DFT results

r2SCAN run on Cd2O(OH)2 in P-3m1 finished: net magnetic moment μ = 0.00 μB per atom
HSE06 run on PuAsSe in P4/nmm finished: net magnetic moment μ = 0.00 μB per atom
r²SCAN+U run on orthorhombic VAl2O4 in Cmmm, #65 finished: net magnetic moment μ = 0.00 μB per atom
r2SCAN run on monoclinic HfO2 in P21/c finished: net magnetic moment μ = 0.00 μB per atom
r²SCAN+rVV10 run on tetragonal AuCs5Se2 in P4/nmm, #129 finished: net magnetic moment μ = 0.00 μB per atom
r2SCAN run on tetragonal BePtTh in P4/nmm, #129 finished: net magnetic moment μ = 0.00 μB per atom
r2SCAN run on trigonal Pd2PbTe6 in P-3m1, #164 finished: net magnetic moment μ = 0.00 μB per atom
HSE06 run on trigonal AlKRb2F6 in P-3m1, #164 finished: net magnetic moment μ = 0.00 μB per atom